First-principles data

## rhombohedral LaMo$_6$Te$_8$ (R$\bar{3}$)
r2SCAN+rVV10 results
formation energy per atom: -0.51 eV atom⁻¹

## orthorhombic YNi$_2$P$_2$ (Fddd)
GGA-PBEsol results
formation energy per atom: -1.02 eV atom⁻¹